Computed values

compound	symmetry	system	functional	remark	result
LiTlNpS3	Cmcm	-	r2SCAN	-	volume 25 A^3/atom
Ag2AuSbS4	Pmn21	-	r2SCAN	-	G-modulus 10.2 GPa; Young's modulus (Y) 28.0 GPa; Poisson ratio (ν) 0.38; density 5.75 g/cc; incompressibility K 36.7 GPa; universal anisotropy 4.5
Ni<sub>3</sub>PtGe<sub>2</sub>	P4mm	-	r2SCAN	metallic, and in good metals electrons carry most of the heat	K/G 5.85; longitudinal sound velocity 4.62 km/s; shear sound velocity 1.72 km/s; Debye sound velocity v<sub>D</sub> 1.96 km/s; Debye temperature T<sub>D</sub> 248 K; minimal lattice thermal conductivity (k<sub>min</sub>) 0.81 W m-1 K-1
Sc<sub>11</sub>Nb<sub>3</sub>O<sub>24</sub>	P1	Er-for-Sc substitution (ErSc), Wyckoff position 1a at (0.18, 0.36, 0.88), chemical potentials most favourable to the defect	r2SCAN with HSE06 band edges	further charges may be stable	defect formation energy at mid-gap 0.53 eV
Cs<sub>4</sub>ZnO<sub>3</sub>	P2<sub>1</sub>/c	-	r2SCAN+rVV10	-	electron effective mass 0.41 m_e
Ti<sub>6</sub>NbZn	P4/mmm	-	r2SCAN	-	plasma frequency ω<sub>p</sub> 2.64 eV; v<sub>F</sub>,rms 1.99 ×10⁵ m/s; figure of merit ρ<sub>0λ</sub> 15.1 ×10⁻¹⁶ Ω m²; minimum plasma frequency 2.57 eV; maximum Drude plasma frequency 2.67 eV; ρλ product along the best axis 14.7 ×10⁻¹⁶ Ω m²
Cu<sub>2</sub>Ag<sub>7</sub>	I4/mmm	-	r2SCAN	-	formation energy 0.0 eV atom⁻¹
TlMnSeF<sub>2</sub>	P4/mmm	-	r2SCAN	-	Bader volume averaged over Tl sites 25.6 Å^3; Bader volume averaged over Mn sites 10.2 Å^3; Bader volume averaged over Se sites 26.6 Å^3; Bader volume averaged over F sites 15.0 Å^3